[VASP (PBE)] ZrN metal gate on 1.8 nm of HfO₂ over 0.7 nm of SiO₂ with 1 zirconium atom(s) in the capping plane and with 3 oxygen-plane and 4 contact-plane sites vacant: gate threshold voltage = 0.0149 V, log10 of the gate leakage current density = -2.66 A/cm², channel sheet carrier density = 10.8 10¹²/cm², effective metal work function = 4.22 eV